According to r2SCAN, Ta$_{5}$NbW$_{6}$ (space group Immm, #71) (remark: metallic, and in good metals electrons carry most of the heat) has a B/G of 3.48, a compressional wave velocity of 4.51 km s⁻¹, a v$_{t}$ of 2.05 km s⁻¹, an average sound speed v$_{avg}$ of 2.31 km s⁻¹, a T$_{D}$ of 269 K and a κ$_{min}$ of 0.73 W/mK.